First-principles data

1. V6CrFe [Cmmm], external pressure of 5 GPa: r2SCAN unit-cell edge length a 5.805 angstrom, lattice parameter b 8.210 angstrom, unit-cell parameter c 4.088 angstrom, crystal density 7.049 g/cc, avg. NN distance rNN 2.506 angstrom, average distance from the Fe site to its 8 nearest neighbors 2.511 angstrom
2. Bi2In2Sb2Se9 [C2/m]: HSE06+D3 unit-cell edge length a 21.00 angstrom, lattice parameter b 4.006 angstrom, unit-cell parameter c 10.01 angstrom, crystal density 6.471 g/cc, avg. NN distance rNN 2.750 angstrom, ∠(a, c) of the conventional cell 102.4 °
3. Sc2InGaO6 [R-3], ordered, space group R-3, 67% unlike pairs: r2SCAN unit-cell edge length a 5.295 angstrom, unit-cell parameter c 14.99 angstrom, crystal density 5.068 g/cc, avg. NN distance rNN 2.036 angstrom
4. TaNbCo5Ni [P4/mmm]: r2SCAN unit-cell edge length a 3.630 angstrom, unit-cell parameter c 7.115 angstrom, crystal density 11.11 g/cc, avg. NN distance rNN 2.541 angstrom